First-principles data

crystal & symmetry & functional & result \\
\hline
Gd$_{2}$GeNi$_{2}$Si & P-6m2 & PET-OMat-S (machine-learned potential) & unit-cell volume 113.3 Å³; number of formula units Z 1; volume per atom 18.89 Å³ \\
InScY & P4/nmm & GGA-PBEsol & unit-cell volume (Z = 2) 156.5 Å³ \\
AsGa$_{2}$In$_{2}$P$_{3}$ & Amm2 & GGA-PBEsol & unit-cell volume (16 atoms) 372.5 Å³; volume per atom 23.28 Å³ \\
Mn2CoPd & P4/mmm & GGA-PBEsol & unit-cell volume (Z = 1) 51.31 Å³ \\
Zr2ScFe3Pt6 & C2/m & r²SCAN & unit-cell volume (Z = 2) 373.0 Å³ \\
hexagonal CdTe & - & GGA-PBEsol & unit-cell volume 137.3 Å³; number of formula units Z 2 \\
Na2SbOF5 & Pca21 & r2SCAN+rVV10 & unit-cell volume 490.0 Å³; number of atoms in the cell 36; volume per atom 13.61 Å³ \\
Cl$_{8}$OOs$_{2}$ & P-1 & HSE06+D3 & unit-cell volume 257.3 Å³; number of formula units Z 1 \\
Fe2PtNi & Cmmm & GGA-PBE & unit-cell volume (8 atoms) 102.1 Å³ \\
NpS$_{6}$Sb$_{3}$ & P2$_{1}$/m & r2SCAN+rVV10 & unit-cell volume 496.4 Å³; number of formula units Z 2; volume per atom 24.82 Å³ \\
AsCdPSn & R3m & GGA-PBEsol & unit-cell volume (hexagonal axes, 12 atoms) 319.3 Å³; volume per atom 26.61 Å³ \\
AgCaLaY & P4mm & r²SCAN & unit-cell volume (Z = 1) 125.8 Å³ \\
CdHgSSe & Pmm2 & MACE-MPA-0 (machine-learned potential) & unit-cell volume 114.6 Å³; number of atoms in the cell 4 \\
rhombohedral BaTiO3 & R3m & OFR2 & unit-cell volume (hexagonal axes) 191.2 Å³; number of atoms in the cell 15 \\
Pb2ZrTiO6 & Amm2 & GGA-PBE & unit-cell volume 287.0 Å³; number of atoms in the cell 20 \\
LaLiO$_{8}$W$_{2}$ & P-1 & r²SCAN & unit-cell volume 320.9 Å³; number of formula units Z 2; volume per atom 13.37 Å³ \\
Fe9Ga7O24 & P1 & r²SCAN & unit-cell volume 416.8 Å³; number of atoms in the cell 40 \\
AgCu$_{2}$I$_{4}$ & P-42m & GFN1-xTB (tight binding) & unit-cell volume 232.4 Å³; number of formula units Z 1 \\
BaNi$_{3}$ & R-3m & r²SCAN & unit-cell volume (hexagonal axes) 230.3 Å³; number of formula units Z 3 \\
AgK$_{5}$O$_{2}$Po & P4/mmm & LDA & unit-cell volume (Z = 1) 253.5 Å³; volume per atom 28.16 Å³ \\
C$_{6}$Zr$_{7}$ & R-3m & r²SCAN & unit-cell volume (hexagonal axes) 549.9 Å³; number of atoms in the cell 39; volume per atom 14.10 Å³ \\
Ac$_{2}$BrP & R-3m & r²SCAN & unit-cell volume (hexagonal axes, Z = 3) 387.2 Å³ \\
Ca$_{3}$N$_{2}$ & Pbcn & r²SCAN & unit-cell volume (Z = 4) 347.6 Å³ \\
Cu3Au-type Ir$_{3}$Zr & - & r2SCAN+SOC & unit-cell volume (4 atoms) 61.88 Å³ \\
CoPdTi$_{6}$ & Pm-3 & HSE & unit-cell volume 121.6 Å³; number of atoms in the cell 8 \\
BrH$_{2}$Lu & R-3m & r2SCAN+D3(BJ) & unit-cell volume (hexagonal axes) 347.9 Å³; number of atoms in the cell 24 \\
NbO$_{2}$ & Fm-3m & GGA-PBEsol & unit-cell volume 120.9 Å³; number of atoms in the cell 12 \\
CFO$_{3}$RbSr & P-6m2 & SevenNet-0+D3(BJ) (machine-learned potential) & unit-cell volume (7 atoms) 117.6 Å³ \\
EuGe$_{2}$Ir$_{2}$ & I4/mmm & r²SCAN & unit-cell volume 183.5 Å³; number of formula units Z 2 \\
fcc Au & - & GGA-PBEsol & unit-cell volume (4 atoms) 67.82 Å³ \\
K$_{2}$PdS$_{12}$Si$_{5}$ & I4/mcm & r²SCAN & unit-cell volume 2211 Å³; number of atoms in the cell 80; volume per atom 27.64 Å³ \\
Bi$_{2}$CdHfO$_{6}$ & R3 & r²SCAN & unit-cell volume (hexagonal axes) 441.6 Å³; number of formula units Z 3; volume per atom 14.72 Å³ \\